Computed values

r2SCAN+SOC gives AlFeY2C (P4/mmm) an orbital moments (spins along c, Fe) of 0.054 μB.

r2SCAN meta-GGA gives Co2Ta4N (Fd-3m) a states at the Fermi level of 0.49 per eV per atom.

r2SCAN meta-GGA gives ZnSc2S (Cmcm) a reflectance (450 nm) of 32 %, a reflectance (550 nm) of 48 %, a reflectance (633 nm) of 61 % and a reflectance (650 nm) of 62 %.

r2SCAN+rVV10 gives the (100) BiZnSr2P surface (P21/m) (P termination above Sr, from the bulk band edges) a surface ionization energy of 3.2 eV.

HSE06+SOC gives free holes in baddeleyite-type TiO2 (P21/c) a Seebeck coefficient at 300 K (doping 1e+18 per cm³) of 629 μV/K, a Seebeck coefficient at 300 K (doping 1e+19 per cm³) of 433 μV/K, a Seebeck coefficient at 300 K (doping 1e+20 per cm³) of 253 μV/K and a Seebeck coefficient at 300 K (doping 1e+21 per cm³) of 114 μV/K.

HSE06 hybrid DFT gives neutral antisite Nb on the Ta sublattice (Nb_Ta) in PdNbTa (P4/nmm) (24-atom simulation cell) a density of states within about 0.4 eV of the Fermi level of 0.618 states/eV per atom.

r2SCAN+D3(BJ)-ATM+SOC predicts that P incorporated on the S sublattice (P_S) (site 5 of 7) in W2Ta2S7Te (P3m1) (1 out of 21) has a density of states within about 0.4 eV of the Fermi level of 0.336 states/eV per atom.

r2SCAN meta-GGA predicts that Sr3Ir2O9 (R-3c) has a field gradient Vzz (Sr) of -1.39 ×10²¹ V/m², a field gradient's asymmetry (Sr) of 0.97, a quadrupole coupling size (Sr) of 10.2 MHz and a highest NQR line (Sr) of 1.57 MHz.

r2SCAN meta-GGA gives ZnAuPd (I4mm) a states at the Fermi level of 0.31 per eV per atom.

r2SCAN+U predicts that IrSc2CoO8 (Cmmm) (T = 600 K) has a lattice thermal conductivity within one 100 nm grain (a) of 3.9 W/(m K), a lattice thermal conductivity within one 100 nm grain (b) of 3.4 W/(m K) and a lattice thermal conductivity within one 100 nm grain (c) of 3.9 W/(m K).

r2SCAN meta-GGA predicts that Ba2Sr3Ge4 (P21/c) has a resistivity times mean free path along worst axis of 128 ×10⁻¹⁶ Ω m² and a spin polarisation of current of 1 %.

r2SCAN+rVV10 gives amorphous Sb25Ge10Se55S10 (remark: a learned potential made the glass; this method failed its lab check; its conductivities tend to be low) a Allen-Feldman thermal conductivity at 300 K of 0.153 W/(m K) and a thermal diffusivity at 300 K of 0.116 mm²/s.

HSE06+SOC gives CB electrons in ZrPbO3 (Cm) a Seebeck coefficient at 600 K (doping 1e+18 per cm³) of -470 μV/K, a Seebeck coefficient at 600 K (doping 1e+19 per cm³) of -275 μV/K and a Seebeck coefficient at 600 K (doping 1e+20 per cm³) of -108 μV/K.

PET-MAD-S 1.6 (machine-learned potential) gives La2BaSe3 (P-3m1) (under +2.4% shear between [11-20] and [0001]) (remark: without LO-TO splitting) a highest zone-center phonon of 177 cm-1.

r2SCAN meta-GGA gives CaY4Rh5 (P4/mmm) a mean Bader charge (Ca) of 1.29 e, a mean Bader charge (Y) of 1.61 e and a mean Bader charge (Rh) of -1.54 e.

r2SCAN meta-GGA gives SrGeO3 (C2/c) an elastic constant (C11) of 146 GPa, an elastic constant (C12) of 67.4 GPa, an elastic constant (C13) of 53.9 GPa, an elastic constant (C22) of 110 GPa, an elastic constant (C23) of 59.9 GPa and an elastic constant (C33) of 157 GPa.

r2SCAN meta-GGA gives the (001) In4IrBa surface (Pmma) a surface energy of 0.7 J/m2.

r2SCAN+rVV10 with HSE06 band edges predicts that a vacancy on the Cs sublattice (V_Cs) in PrCsS2 (R-3m) (remark: further charges may be stable; 4f levels left out) has a transition level above valence band (0/-1) of 0.40 eV and a transition level below conduction band (0/-1) of 2.60 eV.

r2SCAN+rVV10 shifted to the HSE06 gap gives AcPm2Rb3Te6 (C2/m) a refractive index at long wavelengths of 2.42, an electronic permittivity of 5.86, a refractive index at 589 nm of 2.70, a birefringence at long wavelengths of 0.143, a birefringence at 589 nm of 0.249 and an onset of direct absorption at 1 per μm of 2.73 eV.

DFT-LDA gives RbLiWO4 (I-4) a volume of 17 Å³/atom.

r2SCAN meta-GGA predicts that C14 TiCr2 (P63/mmc) has a shear modulus of 74.0 GPa, a Young's modulus of 199 GPa, a Poisson ratio of 0.34, a density of 6.35 g/cm³, a hydrostatic bulk modulus of 212 GPa and a universal anisotropy index of 0.22. As measured, it has a bulk modulus of 159 GPa (C14).

HSE06 hybrid DFT gives the (110) GaCu2Ti surface (Fm-3m) (4.2 Å thin film) (remark: doubtful: it includes the strain energy of another functional's geometry) a surface energy of 1.6 J/m2.

r2SCAN+rVV10 predicts that Ba2Cu2USe5 (C2/m) has an electrons per atom (filled shells, Ba 5p) of 6.0, a band centre from the valence band top (filled shells, Ba 5p) of -13.31 eV, an electrons per atom (filled shells, Cu 3d) of 9.7, a band centre from the valence band top (filled shells, Cu 3d) of -2.28 eV, an electrons per atom (filled shells, U 6d) of 2.5 and an electrons per atom (filled shells, U 5f) of 2.9.

r2SCAN+rVV10 gives InY3Te6 (Cmc21) a field gradient Vzz (In) of -5.75 ×10²¹ V/m², a field gradient's asymmetry (In) of 0.88, a quadrupole coupling size (In) of 107 MHz and a highest NQR line (In) of 16.7 MHz.

r2SCAN with HSE06 band edges predicts that Se on Sb's site in half-Heusler YPdSb (F-43m) has a transition level above valence band (+1/0) of 0.41 eV and a transition level below conduction band (+1/0) of 0.03 eV.

r2SCAN+rVV10 predicts that a-Te-As (39 at.% As, balance Te) (remark: a learned potential made the glass) has a density of 5.43 g/cm³.

r2SCAN meta-GGA predicts that Ba2ZnReO6 (Fm-3m) has an energy above hull of 3 meV/atom, a cohesive energy of 5.41 eV/atom, a density of 7.77 g/cm³ and a formation energy with spin-orbit coupling of -2.398 eV/atom.

r2SCAN meta-GGA predicts that CuPdMgY (F-43m) has a states at the Fermi level per eV per atom of its element (Y 4d) of 1.20, a states at the Fermi level per eV per atom of its element (Pd 4d) of 0.16 and a states at the Fermi level per eV per atom of its element (Cu 3d) of 0.082.

r2SCAN meta-GGA predicts that Hf4AuGeN2 (P-6m2) has a quadrupole coupling size (N) of 0.248 MHz and a highest NQR line (N) of 0.186 MHz.

HSE06 hybrid DFT gives EuNi2V2O8 (R-3) a calculated least direct gap of 1.75 eV.

r2SCAN meta-GGA predicts that Na4Ti5O12 (P-3) has a formation energy of -3.0 eV/atom.

r2SCAN meta-GGA predicts that ScZr2Fe (Pnma) has a states at the Fermi level of 1.05 per eV per atom.